formula & symmetry & functional & remark & result \\
\hline
amorphous Al0.53Y0.24Hf0.23O1.61 & - & r2SCAN+rVV10 & a learned potential made the glass & harmonic heat capacity (100 K) 0.163 J/(g K); harmonic heat capacity (150 K) 0.260 J/(g K); harmonic heat capacity (200 K) 0.340 J/(g K); harmonic heat capacity (250 K) 0.403 J/(g K); harmonic heat capacity (300 K) 0.450 J/(g K); harmonic heat capacity (400 K) 0.514 J/(g K) \\
SnPtS3Se & No. 12 & evGW0@r2SCAN & - & theoretical widest gap near the Fermi level 1.669 eV; theoretical gap between filled and empty levels 1.669 eV \\